Calculated properties

| Formula | Symmetry | System | Functional | Result |
|---|---|---|---|---|
| TiSnO3 | R-3 | - | HSE06 | net magnetic moment 0.00 μB per atom |
| hexagonal AgSb | No. 187 | - | PBEsol | volume 22.1 Å³ per atom |
| Ta3NbC2N2 | P3m1 | - | PET-OMat-S (machine-learned potential) | elastic constant C44 33.24 GPa |
| cubic Na3TlBr3Cl | No. 221 | - | r²SCAN+rVV10 | formation energy -1.58 eV per atom |
| B2 LuAu | - | element: H | r²SCAN | mean binding energy of H in the voids -0.02 eV per atom; swelling on filling with H 23.5 %; H atoms taken up per formula unit 2; energy above rivals once filled with H 252 meV per atom; volume that each H atom adds 5.1 Å³ |
| HgHfF6 | R-3 | - | r²SCAN+U | net magnetic moment 0.00 μB per atom |
| monoclinic Cu3MgCoO6 | No. 5 | - | r²SCAN | largest atomic moment 0.60 μB; magnetisation 0.00 T; lead of parallel spins over the best other order -12 meV per magnetic atom |
| triclinic BiAlB2S6 | No. 1 | - | r²SCAN, of the electrons alone, at long wavelengths | birefringence 0.406; refractive index 2.265 |